Within DFT-HSE06, Be_i in BeCN2 (No. 122) is found to have a (2+/+) charge transition level above the VBM of 3.31 eV and a (2+/+) charge transition level below the CBM of 2.50 eV. C on O's site next to Mg on Hf's site in monoclinic HfO2 (P21/c) was studied in DFT-HSE06, where its (2+/+) charge transition level above the VBM equals 3.45 eV, its (2+/+) charge transition level below the CBM equals 2.24 eV, its (+/0) charge transition level above the VBM equals 3.53 eV, its (+/0) charge transition level below the CBM equals 2.16 eV, its (0/2-) charge transition level above the VBM equals 3.72 eV and its (0/2-) charge transition level below the CBM equals 1.97 eV.